Calculated properties

Bi2Ge2Te5 (space group R3m) | HSE06 with spin–orbit coupling | thermoelectric power of the undoped crystal parallel to the a axis at 300 K 54 μV K⁻¹ | thermoelectric power of the undoped crystal parallel to the a axis at 600 K 11 μV K⁻¹ | thermoelectric power of the undoped crystal parallel to the a axis at 900 K -19 μV K⁻¹
AgF4Rh (space group P2_1/c) | r2SCAN with spin–orbit coupling (remark: The undoped crystal's own electrons and holes change the coefficient by 10 μV/K or more up to 10¹⁸ per cm³ at 600 K and up to 10¹⁹ at 900 K, and the second set's often at heavier doping and lower temperature too. Those values hang on the gap, and on giving electrons and holes the same relaxation time. r2SCAN usually makes a gap too narrow. HSE06 gives these bands a gap of 2.27 eV) | intrinsic thermopower at 600 K 139 μV K⁻¹ | intrinsic thermopower at 900 K 52 μV K⁻¹
CdZnGe2P4 (space group I-4) | HSE06 with spin–orbit coupling | intrinsic thermopower at 900 K -245 μV K⁻¹
zircon-type CeO4Si | r2SCAN with spin–orbit coupling | intrinsic thermopower at 900 K 1006 μV K⁻¹
Ba6S3Se2Te (space group C2/m) | r2SCAN with spin–orbit coupling | intrinsic thermopower at 900 K -588 μV K⁻¹
CuHoPb (space group P6_3mc) | r2SCAN with spin–orbit coupling (remark: The undoped crystal's own electrons and holes change the coefficient by 10 μV/K or more up to 10²⁰ per cm³ at 300 K, up to 10²⁰ at 600 K and up to 10²¹ at 900 K, and the second set's often at heavier doping and lower temperature too. Those values, of which some even have their sign reversed, hang on the overlap, and on giving electrons and holes the same relaxation time. r2SCAN can close a real gap. In the DFT code and without spin-orbit coupling, HSE06 gives these bands no gap) | thermoelectric power of the undoped crystal parallel to the a axis at 300 K -14 μV K⁻¹ | thermoelectric power of the undoped crystal parallel to the a axis at 600 K -26 μV K⁻¹ | thermoelectric power of the undoped crystal parallel to the a axis at 900 K -33 μV K⁻¹ | undoped c-axis Seebeck coefficient at 300 K -18 μV K⁻¹ | undoped c-axis Seebeck coefficient at 600 K -31 μV K⁻¹ | undoped c-axis Seebeck coefficient at 900 K -37 μV K⁻¹
HgMgSSe (space group R3m) | HSE06 with spin–orbit coupling | thermoelectric power of the undoped crystal parallel to the a axis at 600 K -513 μV K⁻¹ | thermoelectric power of the undoped crystal parallel to the a axis at 900 K -360 μV K⁻¹ | undoped c-axis Seebeck coefficient at 600 K -986 μV K⁻¹ | undoped c-axis Seebeck coefficient at 900 K -685 μV K⁻¹
CuAu-ordered In0.5Ga0.5P (space group P-4m2) | HSE06 with spin–orbit coupling | thermoelectric power of the undoped crystal parallel to the a axis at 900 K -509 μV K⁻¹ | undoped c-axis Seebeck coefficient at 900 K -460 μV K⁻¹